Computed values

r²SCAN predicts that tetragonal NbSe4 in P4/mcc, no. 124 has a PDOS(EF) of niobium 4d orbitals per eV per atom of Nb of 0.48 and a PDOS(EF) of selenium 4p orbitals per eV per atom of Se of 0.15.
r²SCAN predicts that trigonal TcBa2LiH6 in P-3m1, no. 164 has a bulk modulus of 40 GPa.
GGA-PBEsol predicts that rock-salt ScN (under uniaxial strain of +3% in the [111] direction) has a minimum optical phonon frequency ω_min at the Γ point (imaginary modes negative) of 279.5 cm^-1.
r2SCAN with HSE06 band edges predicts that nitrogen on the tungsten site (NW) in hexagonal WZnN2 in P63/mmc, no. 194 has an E_ZPL (electron capture, initial charge -2) of 0.51 eV, a reorganisation energy λ for electron capture by a centre of charge -2 of 0.26 eV, an average phonon energy for electron capture in charge state -2 of 54 meV, a lower limit on the Huang–Rhys factor for electron capture by a center of charge -2 of 4.7 and a classical electron capture barrier ΔEb (initial charge -2) of 0.06 eV.
r²SCAN predicts that hexagonal Cu4Hf3Ge2 in P-62m, no. 189 has a vibrational Helmholtz energy A_vib at 50 K of 29 meV/atom, a vibrational Helmholtz energy A_vib at 100 K of 26 meV/atom, a vibrational Helmholtz energy A_vib at 200 K of 6 meV/atom, a vibrational Helmholtz energy A_vib at 298 K of -24 meV/atom, a vibrational Helmholtz energy A_vib at 600 K of -160 meV/atom and a vibrational Helmholtz energy A_vib at 1000 K of -400 meV/atom.
r²SCAN predicts that rhombohedral Au4K3Cs in R-3m, no. 166 has an average volume per atom of 32.7 Å³ per atom.
PET-OMAD-S (machine-learned potential) predicts that rhombohedral Al7PAs2Sb4 in R3m, no. 160 has an average volume per atom of 25.9 Å³ per atom.
r2SCAN+rVV10 predicts that I4/mcm TiSb2(101) on I4/mcm Fe2B(101) has a work of separation (WoS) of 2.34 J m⁻², a minimum atom–atom distance between film and substrate of 2.29 angstrom and a work function of TiSb2 minus that of Fe2B of 0.252 eV.
r²SCAN gives hexagonal Sr5O14P3 in P63/m, no. 176 (at 300 kelvin) an ω at 50% κph accumulation of 48 cm^-1 and an ω at 90% κph accumulation of 201 cm^-1.
r²SCAN predicts that ZrNb2Pd9 in I4/mmm has a Nb–Pd nearest-neighbor distance of 2.77 angstrom, a distance between nearest palladium atoms of 2.78 angstrom and a Zr–Pd nearest-neighbor distance of 2.78 angstrom.
rVV10 gives trigonal MoReS3Te in P3m1, no. 156 (at a pressure of 3 GPa) (remark: without LO-TO splitting) a maximum zone-center phonon frequency (no LO-TO splitting) of 437 cm^-1.
r²SCAN gives rutile TiO2 (remark: without LO-TO splitting) a maximum zone-center phonon frequency (no LO-TO splitting) of 812 cm^-1. Experiment gives it a highest zone-centre phonon of 826 cm⁻¹ (rutile, Raman-active B2g mode).